Calculated properties

1. Sr3HfZrO7 in I4mm, lattice parameters set to Sr3HfTiO7 values: DFT (PBEsol) mean electron effective mass 0.49 m_e
2. anti-La2O3-type trimagnesium dinitride: optB88-vdW mean electron effective mass 0.17 m_e
3. Li2TiOS2 in P21/c: r2SCAN meta-GGA mean electron effective mass 3.30 m_e
4. K5SbO4Br2 in Amm2: r2SCAN+rVV10 mean electron effective mass 0.58 m_e
5. RbScSnBr6 in P312: r2SCAN+rVV10 mean electron effective mass 34.00 m_e
6. Pb2Cd4SSe5 in P3m1: HSE06 hybrid DFT mean electron effective mass 0.23 m_e
7. C10H18CaO5 in P-1: r2SCAN+rVV10 mean electron effective mass 13.00 m_e
8. RaPdF4 in Cmc21: r2SCAN meta-GGA mean electron effective mass 5.40 m_e
9. Fr2NaAsF6 in Fm-3m: r2SCAN meta-GGA mean electron effective mass 2.00 m_e
10. Pb5SSe2Te2 in R3m: DFT (PBEsol) (remark: doubtful) mean electron effective mass 0.12 m_e
11. C3H5N9 in P-1, -2% biaxial strain in the (001) plane: rVV10 mean electron effective mass 2.40 m_e
12. Cs2LaNpS4 in P-3m1: r2SCAN+rVV10 mean electron effective mass 0.53 m_e
13. C10H8CdN2O2S2 in P21/c: r2SCAN+rVV10 mean electron effective mass 5.10 m_e
14. Ni2NbPO7 in Cm: DFT (PBEsol) (remark: not the ground state; doubtful) mean electron effective mass 2.01 m_e
15. TlPdAuCl6 in Cm: r2SCAN+rVV10 mean electron effective mass 2.30 m_e
16. magnesium germanium diphosphide (MgGeP2) in I-42d, (001) biaxial strain, ε∥ = +3%, ε⊥ = 0: SCAN (remark: doubtful) mean electron effective mass 0.37 m_e